Calculated properties

DFT-r2SCAN run on Sr₂ZrGeO₆ (R32) finished: unit cell volume (hexagonal axes) = 750.6 Å³, number of formula units Z = 6
r2SCAN+rVV10 run on LiInI₄ (I4̄) finished: cell volume V (Z = 2) = 477.7 Å³
DFT-r2SCAN run on Zr₂Ru₂SbTe (P4̄m2) finished: unit cell volume = 125.2 Å³, number of formula units Z = 1
DFT-r2SCAN run on Fe₃Co (P4/mmm) finished: cell volume (Z = 1) = 45.84 Å³, volume per atom = 11.46 Å³